Ba2ZrHfO6 (Fm-3m) by DFT-PBEsol => cell volume 581.2 Å³, number of formula units Z 4
rhombohedral CrBiS2 (R-3m) by DFT-r2SCAN => conventional cell volume (hexagonal axes, Z = 3) 263.0 Å³, volume per atom 21.92 Å³
tetragonal RuCoSi2 (P4/mmm) by DFT-r2SCAN => conventional cell volume 46.16 Å³, number of atoms in the cell 4, volume per atom 11.54 Å³
tetragonal ScBaSi (P4/nmm) by r2SCAN+rVV10 => unit cell volume (Z = 2) 173.4 Å³
trigonal Ce2ONSe (P3m1) by DFT-r2SCAN => cell volume (5 atoms) 95.85 Å³
tetragonal Pd6HfLa (P4/mmm) by DFT-r2SCAN => unit cell volume 137.0 Å³, number of formula units Z 1
rhombohedral Sn4SF6 (R3) by rev-vdW-DF2 => unit cell volume (hexagonal axes) 642.2 Å³, number of atoms in the cell 33, volume per atom 19.46 Å³
monoclinic CaKBrI2 (P21/m) by DFT-r2SCAN => volume of the conventional unit cell 418.7 Å³, number of atoms in the cell 10
monoclinic AlGaN2 (Pm) by SevenNet-0+D3(BJ) (machine-learned potential) => volume of the conventional unit cell 175.3 Å³, number of formula units Z 4
BaEr2CuO5 (Pnma) by revPBE => cell volume (Z = 4) 505.4 Å³
monoclinic GdK3Br6 (C2) by r2SCAN+rVV10 => volume of the conventional unit cell 772.6 Å³, number of atoms in the cell 20, volume per atom 38.63 Å³
Lu2Bi4O9 (C2/m) by DFT-PBEsol => unit cell volume 450.0 Å³, number of atoms in the cell 30, volume per atom 15.00 Å³
hexagonal PbGe5 (P63mc) by DFT-PBEsol => unit cell volume 306.0 Å³, number of atoms in the cell 12, volume per atom 25.50 Å³
orthorhombic Zn2InMg (Cmmm) by DFT-PBEsol => conventional cell volume (8 atoms) 148.7 Å³
monoclinic SnAu6Sr2 (C2/m) by DFT-r2SCAN => unit-cell volume 417.8 Å³, number of formula units Z 2
trigonal Re2Ta2SeTe7 (P3m1) by rVV10 => cell volume V (12 atoms) 322.0 Å³, volume per atom 26.83 Å³
rhombohedral CsBrF6 (R-3m) by DFT (LDA) => unit cell volume (hexagonal axes, 24 atoms) 395.8 Å³
tetragonal CrNb4N5 (I4/m) by SevenNet-l3i5 (machine-learned potential) => unit cell volume (Z = 2) 213.8 Å³, volume per atom 10.69 Å³
OsB (P-6m2) by DFT-r2SCAN => cell volume (Z = 1) 20.64 Å³, volume per atom 10.32 Å³
orthorhombic Zr2CaBaO6 (Cmmm) by DFT-PBE => cell volume V 287.5 Å³, number of atoms in the cell 20
trigonal Sc2LaNS2 (P-3m1) by DFT-HSE06 => unit cell volume 103.8 Å³, number of atoms in the cell 6, volume per atom 17.29 Å³
cubic TlCsCl2 (Fm-3m) by r2SCAN+rVV10 => volume of the conventional unit cell (16 atoms) 491.2 Å³
orthorhombic SrHN (Cmcm) by DFT-PBEsol => unit cell volume 175.6 Å³, number of formula units Z 4
monoclinic AgP2SbSe6 (C2) by PBE+D3(BJ) => cell volume V 499.2 Å³, number of formula units Z 2